YTa2B6 (space group P6/mmm) by r²SCAN (remark: metallic, and in good metals electrons carry most of the heat) => B/G 1.23, longitudinal elastic wave velocity (vl) 7.50 km/s, shear wave velocity 4.69 km/s, Debye velocity 5.16 km/s, Debye temperature 716 K, κ_min 2.0 W/m·K